First-principles data

Formula	Space group	Functional	Result
Cu$_2$Ag$_7$	P$\bar{3}$1m	r2SCAN meta-GGA	unit cell volume 144.8 Å³; number of atoms in the cell 9
SnAl	P6$_3$/mmc	r2SCAN+SOC	unit cell volume 115.0 Å³; number of formula units Z 2
Sc2HfTaOs4	R-3m	r2SCAN meta-GGA	unit cell volume (hexagonal axes) 393.1 Å³; number of formula units Z 3
Pb5SnS4Se2	C2/m	PET-OMAD-S (machine-learned potential)	unit cell volume (24 atoms) 629.7 Å³; volume per atom 26.24 Å³